Simulation summary

HSE06 run on AgCuSnTe3 (space group P2_1/m), [100] axis strained uniaxially by -0.8% finished: theoretical band gap = 0.0 eV
BLYP run on NaLuRuH6 (space group F-43m), neutral Lu vacancy, 36-atom cell finished: theoretical widest gap near the Fermi level = 1.736 eV, theoretical gap between filled and empty levels = 0.368 eV